Q: What does DFT (LDA) give for ordered PbTe₀.₅S₀.₅ [No. 123]?
A: The enthalpy of mixing ΔH_mix from the Fm-3m end members PbS and PbTe is 86.88 meV/atom.